DFT results

## LaGa<sub>2</sub>Si<sub>2</sub> [P-3m1]
r2SCAN results
volume of the conventional unit cell: 109.2 Å³
number of formula units Z: 1
volume per atom: 21.85 Å³

## Fr<sub>2</sub>PtSb [Amm2]
r²SCAN+rVV10 results
volume of the conventional unit cell: 661.8 Å³
number of atoms in the cell: 16

## Cd<sub>4</sub>SSe<sub>3</sub> [R3m]
r²SCAN+D3(BJ)+SOC results
volume of the conventional unit cell (hexagonal axes): 659.6 Å³
number of formula units Z: 3

## TiSnS<sub>2</sub>Se<sub>2</sub> [Cm]
PBE+D3(BJ) results
volume of the conventional unit cell: 267.5 Å³
number of atoms in the cell: 12
volume per atom: 22.29 Å³

## Sr8MgMn6O20 [P1]
r²SCAN+U results
volume of the conventional unit cell (Z = 1): 456.4 Å³

## Co<sub>2</sub>OCl<sub>2</sub> [Fddd]
r2SCAN results
volume of the conventional unit cell (40 atoms): 635.6 Å³
volume per atom: 15.89 Å³

## Co<sub>3</sub>RuAl<sub>2</sub> [Cm]
HISS results
remark: doubtful: the cell isn't fully relaxed
volume of the conventional unit cell: 157.0 Å³
number of formula units Z: 2
volume per atom: 13.08 Å³

## HfNb<sub>2</sub>WN<sub>4</sub> [P-6m2]
PBEsol results
volume of the conventional unit cell (Z = 1): 84.22 Å³